{"formula": "cubic Cs2TlSbCl6", "sg": "Fm-3m", "xc": "r²SCAN+rVV10", "energy above hull [meV/atom]": 35, "cohesive energy [eV/atom]": 3.10, "density [g/cm³]": 3.81, "formation energy with spin-orbit coupling [eV/atom]": -1.623}
{"formula": "Ba3ReO5Cl2", "sg": "Cmcm", "xc": "r²SCAN", "energy above hull [meV/atom]": 0.0, "cohesive energy [eV/atom]": 5.47, "density [g/cm³]": 5.34, "formation energy with spin-orbit coupling [eV/atom]": -2.696}
{"formula": "rhombohedral Pb3CdSe4", "sg": "R-3m", "xc": "r²SCAN+rVV10", "energy above hull [meV/atom]": 24, "cohesive energy [eV/atom]": 3.34, "density [g/cm³]": 8.00, "formation energy with spin-orbit coupling [eV/atom]": -0.580}
{"formula": "monoclinic cesium uranyl bromide", "sg": "P21/c", "xc": "r²SCAN+rVV10", "energy above hull [meV/atom]": 0.0, "cohesive energy [eV/atom]": 4.43, "density [g/cm³]": 4.82, "formation energy with spin-orbit coupling [eV/atom]": -2.304}
{"formula": "monoclinic Pb2YSbO6", "sg": "C2/m", "xc": "r²SCAN", "energy above hull [meV/atom]": 21, "cohesive energy [eV/atom]": 4.99, "density [g/cm³]": 8.35, "formation energy with spin-orbit coupling [eV/atom]": -1.989}
{"formula": "orthorhombic Li2CrO4·2H2O", "sg": "P212121", "xc": "r²SCAN", "energy above hull [meV/atom]": 2, "cohesive energy [eV/atom]": 4.18, "density [g/cm³]": 2.20, "measured": "density 2.15 g/cm³ (orthorhombic)"}
{"formula": "Cs2TaSeCl5", "sg": "I4mm", "xc": "r²SCAN+rVV10", "energy above hull [meV/atom]": 0.0, "cohesive energy [eV/atom]": 4.05, "density [g/cm³]": 4.26, "formation energy with spin-orbit coupling [eV/atom]": -1.925}
{"formula": "triclinic PtSBr2", "sg": "P-1", "xc": "r²SCAN+rVV10", "energy above hull [meV/atom]": 89, "cohesive energy [eV/atom]": 3.32, "density [g/cm³]": 6.31, "formation energy with spin-orbit coupling [eV/atom]": -0.258}
{"formula": "rhombohedral CdAt2", "sg": "R-3m", "xc": "r²SCAN+rVV10", "energy above hull [meV/atom]": 0.0, "density [g/cm³]": 7.61, "formation energy with spin-orbit coupling [eV/atom]": -0.428}
{"formula": "Tl2MgVCl6", "sg": "P21/c", "xc": "r²SCAN+U", "energy above hull [meV/atom]": 21, "density [g/cm³]": 4.71, "formation energy with spin-orbit coupling [eV/atom]": -1.561}
{"formula": "monoclinic C2H2N6", "sg": "P21/c", "xc": "r²SCAN+rVV10", "energy above hull [meV/atom]": 412, "cohesive energy [eV/atom]": 4.61, "density [g/cm³]": 1.95}
{"formula": "rhombohedral Cs4Rb3KBr8", "sg": "R-3m", "xc": "r²SCAN+rVV10", "energy above hull [meV/atom]": 28, "cohesive energy [eV/atom]": 3.14, "density [g/cm³]": 3.56}
{"formula": "tetragonal EuGd(PO4)2", "sg": "I-4m2", "xc": "r²SCAN", "energy above hull [meV/atom]": 3, "cohesive energy [eV/atom]": 6.08, "density [g/cm³]": 5.51}
{"formula": "triclinic C12H12N2", "sg": "P-1", "xc": "r²SCAN+rVV10", "energy above hull [meV/atom]": 158, "cohesive energy [eV/atom]": 5.03, "density [g/cm³]": 1.30}
{"formula": "monoclinic NaCuMgSe2", "sg": "P2/c", "xc": "r²SCAN", "energy above hull [meV/atom]": 76, "cohesive energy [eV/atom]": 3.32, "density [g/cm³]": 3.79}
{"formula": "NaTlIBr", "sg": "R3m", "xc": "r²SCAN+rVV10", "energy above hull [meV/atom]": 68, "cohesive energy [eV/atom]": 2.80, "density [g/cm³]": 5.36, "formation energy with spin-orbit coupling [eV/atom]": -1.148}
{"formula": "monoclinic Mn4SiO4(TeO3)Cl2", "sg": "P21/m", "xc": "r²SCAN+U+rVV10", "energy above hull [meV/atom]": 0.0, "density [g/cm³]": 4.22, "formation energy with spin-orbit coupling [eV/atom]": -2.039}
{"formula": "hcp cesium", "xc": "r²SCAN", "energy above hull [meV/atom]": 0.0, "cohesive energy [eV/atom]": 0.68, "density [g/cm³]": 1.77, "measured": "Cs (Im-3m): cohesive energy 18.8 kcal/mol (0 K), density 1.892 g/cm³ (291 K)"}
{"formula": "monoclinic Ba2CuMn2F14", "sg": "C2/c", "xc": "r²SCAN+U", "energy above hull [meV/atom]": 57, "density [g/cm³]": 4.38}
{"formula": "Ag2PbZrF8", "sg": "Pmmm", "xc": "r²SCAN", "energy above hull [meV/atom]": 60, "cohesive energy [eV/atom]": 4.45, "density [g/cm³]": 6.21, "formation energy with spin-orbit coupling [eV/atom]": -2.646}
{"formula": "monoclinic gallium phosphate", "sg": "P21", "xc": "r²SCAN", "energy above hull [meV/atom]": 22, "cohesive energy [eV/atom]": 5.22, "density [g/cm³]": 3.04, "measured": "GaPO4 (P3121): density 3570 kg/m³"}
{"formula": "monoclinic Ba2B4Se13", "sg": "P21/c", "xc": "r²SCAN", "energy above hull [meV/atom]": 0.0, "cohesive energy [eV/atom]": 3.92, "density [g/cm³]": 4.61}
{"formula": "orthorhombic PdS2O5", "sg": "Cmcm", "xc": "r²SCAN+rVV10", "energy above hull [meV/atom]": 93, "cohesive energy [eV/atom]": 4.08, "density [g/cm³]": 3.67}
{"formula": "trigonal Ba3CeRe2N8", "sg": "P-3m1", "xc": "r²SCAN", "energy above hull [meV/atom]": 0.0, "cohesive energy [eV/atom]": 5.58, "density [g/cm³]": 6.82, "formation energy with spin-orbit coupling [eV/atom]": -1.041}
{"formula": "rhombohedral C9H27Si3Sn", "sg": "R32", "xc": "r²SCAN+rVV10", "energy above hull [meV/atom]": 64, "cohesive energy [eV/atom]": 3.95, "density [g/cm³]": 1.23, "formation energy with spin-orbit coupling [eV/atom]": -0.190}
{"formula": "monoclinic GdCl2F", "sg": "C2/c", "xc": "r²SCAN", "energy above hull [meV/atom]": 0.0, "cohesive energy [eV/atom]": 5.08, "density [g/cm³]": 4.82}
{"formula": "CrNbVO6", "sg": "P42nm", "xc": "r²SCAN+U", "energy above hull [meV/atom]": 9, "density [g/cm³]": 5.13}
{"formula": "Hg2GeSiP4", "sg": "I-4", "xc": "r²SCAN", "energy above hull [meV/atom]": 4, "cohesive energy [eV/atom]": 2.94, "density [g/cm³]": 5.97, "formation energy with spin-orbit coupling [eV/atom]": -0.086}
{"formula": "KTb2CuS4", "sg": "Cmcm", "xc": "r²SCAN", "remark": "4f levels left out", "energy above hull [meV/atom]": 0.0, "density [g/cm³]": 4.97}
{"formula": "rhombohedral KAg2IrCl6", "sg": "R-3", "xc": "r²SCAN+rVV10", "energy above hull [meV/atom]": 35, "cohesive energy [eV/atom]": 3.28, "density [g/cm³]": 4.22, "formation energy with spin-orbit coupling [eV/atom]": -1.015}
{"formula": "trigonal SrCoOsO6", "sg": "P312", "xc": "r²SCAN+U", "energy above hull [meV/atom]": 20, "density [g/cm³]": 6.13, "formation energy with spin-orbit coupling [eV/atom]": -1.711}
{"formula": "orthorhombic PHF2", "sg": "P212121", "xc": "r²SCAN+rVV10", "energy above hull [meV/atom]": 186, "cohesive energy [eV/atom]": 3.49, "density [g/cm³]": 2.35}